r²SCAN+rVV10 gives CaSn2Cl6 (P21/c) a volume per atom of 26.9 A^3/atom.
r²SCAN gives Zr₂PdN (R3̄m) a volume per atom of 15.8 A^3/atom.